Calculated properties

[r²SCAN] Zr5Ru19P12 (P-62m): cell volume = 512.6 Å³, number of atoms in the cell = 36
[r²SCAN] ZrP₂S₆ (P4₂/m): cell volume (18 atoms) = 441.5 Å³
[r²SCAN+rVV10] SbPSe₃ (Pnma): cell volume = 497.0 Å³, number of formula units Z = 4, volume per atom = 24.85 Å³
[HSE06+D3] Hg₂PI (Pnma): cell volume (16 atoms) = 495.5 Å³
[r²SCAN+SOC] MoP (P-6m2): cell volume (Z = 1) = 28.83 Å³, volume per atom = 14.42 Å³
[r²SCAN] Sc₅O (C2/c): cell volume = 489.1 Å³, number of formula units Z = 4, volume per atom = 20.38 Å³
[PET-OMAD-S (machine-learned potential)] GaInAs₂ (P3m1): cell volume = 102.0 Å³, number of formula units Z = 1, volume per atom = 25.50 Å³
[GFN1-xTB (tight binding)] Be₄Te₃Se (Amm2): cell volume = 343.8 Å³, number of formula units Z = 2
[r²SCAN] B2 CsBr: cell volume (Z = 1) = 81.18 Å³
[HSE06] SnPb₃S₃Se (R3m): cell volume (hexagonal axes) = 642.0 Å³, number of formula units Z = 3
[r²SCAN+U] Cu₂Ba₂O₅ (Pna2₁): cell volume = 606.6 Å³, number of formula units Z = 4, volume per atom = 16.85 Å³
[r²SCAN] PtIr₂Mo₂B₅ (Amm2): cell volume (20 atoms) = 218.0 Å³